First-principles data

Li4Ag2In (C2/m) was studied in r2SCAN+rVV10, where its density ρ equals 5.09 g/cm3, its cohesive energy E_c equals 2.42 eV atom⁻¹ and its DOS at the Fermi level equals 0.305 per eV per atom.

yttrium platinum borocarbide (I4/mmm) was studied in GGA-PBE, where its density ρ equals 10.91 g/cm3, its E_hull (compound itself excluded from the hull) equals 83 meV/atom, its cohesive energy E_c equals 6.55 eV atom⁻¹ and its DOS at the Fermi level equals 0.40 per eV per atom.

CsLiHg2S3 (P2221) was studied in r²SCAN, where its density ρ equals 5.75 g/cm3, its E_hull (compound itself excluded from the hull) equals 64 meV/atom and its cohesive energy E_c equals 2.48 eV atom⁻¹.

Within r²SCAN, W(PO4)N (P4mm) is found to have a density ρ of 5.76 g/cm3 and a cohesive energy E_c of 5.82 eV atom⁻¹.

Within LDA, pentaniobium trisilicide (I4/mcm) is found to have a density ρ of 7.33 g/cm3 and a DOS at the Fermi level of 0.39 per eV per atom. When it is measured, the density is 7.16 g/cm³.

Cs4NiPtSb4 (C2/m) was studied in r²SCAN, where its density ρ equals 5.42 g/cm3, its E_hull (compound itself excluded from the hull) equals 12 meV/atom and its cohesive energy E_c equals 2.87 eV atom⁻¹.

Within r2SCAN+rVV10, SrZn (Pnma) is found to have a density ρ of 4.12 g/cm3 and a cohesive energy E_c of 2.00 eV atom⁻¹.

Th5P6 (C2/m) was studied in r²SCAN, where its density ρ equals 7.33 g/cm3, its cohesive energy E_c equals 6.06 eV atom⁻¹ and its DOS at the Fermi level equals 0.43 per eV per atom.